L12 Co₃Ta [Pm3̄m, #221] | PBEsol+DMFT | electronic heat capacity coefficient γ 11.304 mJ/(mol K²)